First-principles data

r2SCAN meta-GGA predicts that TaPdCu in P$\bar{6}$m2 has a magnitude of C$_{Q}$(Pd) of 34.7 MHz, a highest Pd NQR frequency of 10.4 MHz, a Cu-site V$_{zz}$ of 4.34 ×10²¹ V/m², an EFG asymmetry parameter η at the Cu site of 0.00, a magnitude of C$_{Q}$(Cu) of 23.1 MHz and a highest Cu NQR frequency of 11.6 MHz.

r2SCAN+U predicts that Li3CoMnO5 in C2/m has a magnitude of C$_{Q}$(Mn) of 28.2 MHz and a highest Mn NQR frequency of 8.18 MHz.

r2SCAN+rVV10 predicts that RbLaS2 in R-3m has a magnitude of C$_{Q}$(La) of 31.2 MHz, a highest La NQR frequency of 6.68 MHz, a S-site V$_{zz}$ of 0.33 ×10²¹ V/m², an EFG asymmetry parameter η at the S site of 0.00, a magnitude of C$_{Q}$(S) of 0.552 MHz and a highest S NQR frequency of 0.276 MHz.

r2SCAN meta-GGA gives BaPtH6 in R-3m a magnitude of C$_{Q}$(H) of 0.090 MHz and a highest H NQR frequency of 0.070 MHz.

r2SCAN meta-GGA gives Ti$_{2}$IrPtCu$_{2}$In$_{2}$ in P$\bar{4}$m2 a magnitude of C$_{Q}$(In) of 27.1 MHz and a highest In NQR frequency of 4.18 MHz.

r2SCAN meta-GGA predicts that La$_{2}$Ru$_{2}$Ga in Cmce has a magnitude of C$_{Q}$(Ru) of 169 MHz, a highest Ru NQR frequency of 49.1 MHz, a Ga-site V$_{zz}$ of -12.3 ×10²¹ V/m², an EFG asymmetry parameter η at the Ga site of 0.99, a magnitude of C$_{Q}$(Ga) of 50.8 MHz and a highest Ga NQR frequency of 29.3 MHz.

r2SCAN meta-GGA predicts that CaAuSb in P63mc has a magnitude of C$_{Q}$(Sb) of 173 MHz and a highest Sb NQR frequency of 51.9 MHz.

r2SCAN meta-GGA gives SrPd2GaSn in P4/nmm a magnitude of C$_{Q}$(Ga) of 12.8 MHz, a highest Ga NQR frequency of 6.41 MHz, a Sn-site V$_{zz}$ of 1.77 ×10²¹ V/m² and an EFG asymmetry parameter η at the Sn site of 0.00.